Calculated properties

At the DFT-PBEsol level, monoclinic Al2Ga2SiO8 (C2/m, No. 12) shows a B_0 of 181 GPa.
According to DFT-r2SCAN, HgNb2O6 (Pbcn) has a B_0 of 129 GPa.
According to PET-OMAD-S (machine-learned potential), tetragonal CaSc4Ga5 (P4/mmm, No. 123) has a B_0 of 69 GPa.
At the DFT-r2SCAN level, tetragonal Sc2ZrGa2 (P4/mbm, No. 127) shows a B_0 of 89 GPa.
According to DFT-r2SCAN, tetragonal CoRu4Al5 (P4/mmm, No. 123) has a B_0 of 207 GPa.
At the MACE-MPA-0 (machine-learned potential) level, trigonal AuAg2InSn4 (P-3m1, No. 164) shows a B_0 of 50 GPa.
According to DFT-PBEsol, TiNbS2 (Imm2) has a B_0 of 178 GPa.
According to DFT-r2SCAN, tetragonal Mg2Pd5Ag (I4/mmm, No. 139) has a B_0 of 134 GPa.
At the DFT-HSE06 level, monoclinic Y2Sn3Si2 (C2/m, No. 12) shows a B_0 of 61 GPa.
According to r2SCAN+rVV10, monoclinic C14H6CaCuN2O8 (P2_1/c, No. 14) has a B_0 of 27 GPa.
At the DFT-r2SCAN level, hexagonal AuAlS2 (P6_3/mmc, No. 194) shows a B_0 of 88 GPa.
According to DFT-r2SCAN, tetragonal ZrCrB (P4/nmm, No. 129) has a B_0 of 175 GPa.